Calculated properties

compound  symmetry  method  maximum TSM electromechanical coupling k² [%]  largest thin-film piezoelectric coefficient e31,f [C/m²]  maximum energy harvesting figure of merit [GPa]
CaV2O4  C2221  r2SCAN+U and HSE06  0.0  0.13  0.11
ZnGaAsS  R3m  DFT-r2SCAN  0.2  0.12  0.1
Cu3PSe2S2  Pmn21  DFT-r2SCAN  0.2  0.14  0.18
Zn2GaSbO6  R3  DFT-r2SCAN  0.9  0.46  1.2